First-principles data

Sc5Ni6Al [Immm] / r2SCAN meta-GGA / unscreened Drude plasma energy: 4.71 eV / smallest principal Drude plasma energy ħω_p: 4.15 eV / lowest plasmon excitation energy: 13.65 eV / localized surface plasmon resonance quality factor −ε_1/ε_2 at 633 nm: 0.10 / absorptance averaged over the solar spectrum in the opaque limit: 40 % / visible transmittance T_vis at a film thickness of 10 nm: 46 %
melt-quenched amorphous La₀.₁₈₁₈Hf₀.₁₈₁₈O₀.₆₃₆₄, missing O atom (VO) / HSE06 hybrid DFT (remark: this method missed its lab check; a learned potential made the glass; only 2 of 6 sites gave a value) / site-to-site standard deviation of the vertical transition level (0 → -1) relative to the valence band maximum: 0.11 eV
Ca3TeO6 [P21/c], (001) surface, ending in O over Ca, from the bulk band edges / r2SCAN meta-GGA / surface ionization potential: 5.38 eV
C11H11CuN3O8 [P-1] / r2SCAN+rVV10 / net magnetic moment μ: 0.00 μB per atom